DFT results

## Ru2LaSi(010) surface (Cmcm)
RPBE results
RPBE molecular adsorption energy of N2: -0.68 eV